MS2 run on LaPdSn (Pnma) finished: total spin moment = 0.00 μB/formula unit
AM05 run on InFeGaF6 (C2) finished: total spin moment = 4.00 μB/formula unit
DFT-PBE run on Mn3CrF10 (P-1, #2) finished: total spin moment = 0.00 μB/formula unit
r²SCAN+rVV10 run on Rh3TlSnS2 (R-3m) finished: total spin moment = 0.00 μB/formula unit
r²SCAN+rVV10 run on Rb2W3Mo3S6 (P-6, #174) finished: total spin moment = 0.00 μB/formula unit
DFT-r2SCAN run on ThB2 (P6/mmm, #191) finished: total spin moment = 0.00 μB/formula unit
DFT-r2SCAN run on Mg3ZnN (Pm-3m, #221) finished: total spin moment = 0.00 μB/formula unit
DFT-r2SCAN run on Ba5Mn6C2P6 (Cm, #8) finished: total spin moment = 0.00 μB/formula unit
rMS-RPBEl run on PdNi4 (C2/m, #12) (remark: another spin order may be lower) finished: total spin moment = 3.22 μB/formula unit
r²SCAN+rVV10 run on VMnS4 (P-1, #2) (remark: another spin order may be lower) finished: total spin moment = 4.01 μB/formula unit
DFT-r2SCAN run on NdBiTe (P4/nmm, #129) (remark: other calculations of this phase find no net moment) finished: total spin moment = 3.03 μB/formula unit
DFT-HSE06 run on KB3SeO7 (P21/c, #14) finished: total spin moment = 0.00 μB/formula unit
DFT-r2SCAN run on NaWO3 (P4/mbm, #127) finished: total spin moment = 0.00 μB/formula unit
r²SCAN+D4 run on Bi4SeS2 (R-3m, #166) finished: total spin moment = 0.00 μB/formula unit
DFT-PBE run on Ti4Cu5B6 (Cmmm, #65) finished: total spin moment = 0.00 μB/formula unit
MS0 run on Rb2LiMoF6 (Fm-3m) (remark: other calculations of this phase find no net moment) finished: total spin moment = 3.0 μB/formula unit
DFT-r2SCAN run on Sm2InTe (Cmcm, #63) (remark: 4f moments left out) finished: total spin moment = 0.00 μB/formula unit
DFT-r2SCAN run on Ag2ReCl6 (Fm-3m) finished: total spin moment = 0.00 μB/formula unit
r²SCAN+rVV10 run on AuGaS2 (R-3m, #166) finished: total spin moment = 0.00 μB/formula unit
DFT-r2SCAN run on KAg3Mn(CN)6 (P312, #149) finished: total spin moment = 0.00 μB/formula unit
DFT-r2SCAN run on LaMn2AlGaC (P4mm, #99) (remark: doubtful; another spin order may be lower) finished: total spin moment = 5.23 μB/formula unit
LDA (VWN) run on TiTe2 (Pa-3, #205) (remark: doubtful: the result may owe much to the strain of another method's geometry; another spin order may be lower) finished: total spin moment = 0.74 μB/formula unit
r²SCAN+rVV10 run on In2GeS2 (R-3m, #166) finished: total spin moment = 0.00 μB/formula unit
DFT-r2SCAN run on Li2PtGe3 (P63/mmc, #194) finished: total spin moment = 0.00 μB/formula unit
DFT-r2SCAN run on Zr3Ga (P63/mmc, #194) finished: total spin moment = 0.00 μB/formula unit
r²SCAN+rVV10 run on Cs2AgZn2 (R-3m) (remark: the magnetic order is undecided) finished: total spin moment = 0.36 μB/formula unit
DFT-PBE run on TiNb (Cmmm, #65) finished: total spin moment = 0.00 μB/formula unit
DFT-r2SCAN run on Ta4S (P4/nmm) finished: total spin moment = 0.00 μB/formula unit
r²SCAN+U run on Sm2CoMnO6 (P21/c) (remark: 4f moments left out) finished: total spin moment = 6.0 μB/formula unit
DFT-PBEsol run on Mn6AlGa (P4/mmm, #123) (remark: other calculations of this phase find no net moment) finished: total spin moment = 5.91 μB/formula unit
r²SCAN+rVV10 run on Ag3InCl8 (C2/m) (remark: the magnetic order is undecided) finished: total spin moment = 2.00 μB/formula unit
r²SCAN+rVV10 run on BaAs2 (Pc) finished: total spin moment = 0.00 μB/formula unit